DFT results

* CsLi2Ba2CaF9 (P6_3/mmc, no. 194): r2SCAN meta-GGA net magnetic moment 0.00 μB/formula unit
* RbBS2 (R-3c, no. 167): r2SCAN meta-GGA net magnetic moment 0.00 μB/formula unit
* TiNb3S4Se4 (P3m1, no. 156): r²SCAN+D3(BJ) (remark: doubtful: two programs disagree under rVV10; another spin order may be lower) net magnetic moment 2.49 μB/formula unit
* Y2TeO6 (P321, no. 150): HSE06 hybrid DFT net magnetic moment 0.00 μB/formula unit
* Fe3W (Pm-3m, no. 221): r2SCAN meta-GGA (remark: another spin order may be lower) net magnetic moment 3.91 μB/formula unit
* AlNbCl8 (Pmmn, no. 59): r²SCAN+D4 net magnetic moment 0.00 μB/formula unit
* TaNbV2Se6 (R3, no. 146): r2SCAN meta-GGA (remark: another spin order may be lower) net magnetic moment 3.71 μB/formula unit
* HgPbP14 (Pnma, no. 62): r2SCAN meta-GGA net magnetic moment 0.00 μB/formula unit